compound & space group & system & theory & remark & result \\
\hline
tetragonal Ru$_2$Si$_3$ & No. 116 & n-type carriers & HSE06+SOC & - & Seebeck coefficient (1e+18 cm⁻³ doping, 300 K) -544 μV K⁻¹; Seebeck coefficient (1e+19 cm⁻³ doping, 300 K) -347 μV K⁻¹; Seebeck coefficient (1e+20 cm⁻³ doping, 300 K) -166 μV K⁻¹; Seebeck coefficient (1e+21 cm⁻³ doping, 300 K) -65 μV K⁻¹ \\
Na$_2$CdS$_2$O$_8$ & No. 15 & - & r2SCAN & - & electron Fröhlich parameter α$_e$ 4.25; electron polaron stabilization energy 178 meV; electron-polaron mass m$_{pol}$ 1.6 m₀; hole–LO-phonon Fröhlich coupling α$_h$ 9.70; mean energy of the longitudinal polar phonons 39 meV \\
a-ZrO$_2$-TiO$_2$ (molar ratio 60:40) & - & - & r2SCAN+rVV10 & a learned potential made the glass & harmonic c$_V$ at 100 K 0.192 J/g·K; harmonic c$_V$ at 150 K 0.310 J/g·K; harmonic c$_V$ at 200 K 0.404 J/g·K; harmonic c$_V$ at 250 K 0.474 J/g·K; harmonic c$_V$ at 300 K 0.525 J/g·K; harmonic c$_V$ at 400 K 0.590 J/g·K \\
ScCu6Zn6 & Immm & - & r2SCAN & metallic, and in good metals electrons carry most of the heat & K/μ 2.78; longitudinal sound velocity v$_L$ 4.82 km s⁻¹; transverse wave speed c$_T$ 2.38 km s⁻¹; average sound velocity 2.67 km s⁻¹; θ$_D$ 334 K; κ$_L$,min 0.94 W/m-K \\
Mg2Sc2Cu3 & R-3m & - & PBEsol & - & formation energy -0.14 eV per atom \\
IrZr$_3$Hf$_3$Sb$_2$ & No. 189 & - & r2SCAN & - & C$_{11}$ 223 GPa; C$_{12}$ 96.1 GPa; C$_{13}$ 87.2 GPa; C$_{33}$ 196 GPa; C$_{44}$ 89.7 GPa \\
Sb$_2$PoSe$_2$ & No. 160 & - & r2SCAN+rVV10 & - & occupied Se 4p band center relative to the valence band maximum -2.93 eV \\
MgBi & C2/m & - & r2SCAN+rVV10 & - & electric field gradient V$_{zz}$ at Mg -1.07 ×10²¹ V/m²; asymmetry parameter of the electric field gradient at Mg 0.55; magnitude of the Mg quadrupole coupling constant 5.13 MHz; highest nuclear quadrupole resonance frequency of magnesium 1.46 MHz; electric field gradient V$_{zz}$ at Bi -50.7 ×10²¹ V/m²; asymmetry parameter of the electric field gradient at Bi 0.98 \\
AgP$_2$BiSe$_6$ & - & two-dimensional crystal & HSE06@PBE & doubtful & EA 3.88 eV \\
VGdO$_3$ & No. 2 & - & HSE06 & - & calculated electronic band gap 2.89 eV \\
Ba6Mo3O14 & P3 & - & r2SCAN+U & - & band gap pressure coefficient -42.5 meV/GPa; calculated slope of E$_g$ versus the natural logarithm of volume 2.02 eV; calculated volume deformation potential of the minimum direct band gap 1.98 eV; d ln μ/d ln V of the magnetic moment μ 0.04; K 47.6 GPa \\
InLaTe$_2$ & No. 38 & n-type carriers & HSE06+SOC & - & peak relaxation-time-normalized power factor at 900 K with S at least 100 μV K⁻¹ in absolute value 57 ×10¹⁰ W/(m K² s) \\
Co$_4$AcO$_8$ & No. 12 & - & r2SCAN+U & - & m$_h$* (18° from a*) 1.9 m₀; m*$_h$,b 2.4 m₀; hole effective mass at 18 degrees from the crystallographic c direction 4.1 m₀ \\
ScTlGeBr6 & P312, #149 & - & r2SCAN+rVV10 shifted to the HSE06 gap & - & long-wavelength refractive index 2.11; high-frequency relative permittivity 4.46; optical constant n at 589 nm 2.22; birefringence Δn at long wavelengths 0.057; birefringence at a wavelength of 589 nm 0.084; Abbe number 13 \\
LaAuAs2 & P4/nmm & - & r2SCAN & - & closest Au–As contact distance 2.75 angstrom; d$_{NN}$(As–As) 2.92 angstrom; closest La–As contact distance 3.09 angstrom \\
PbCuTm & No. 186 & - & r2SCAN & - & K$_0$ 80 GPa \\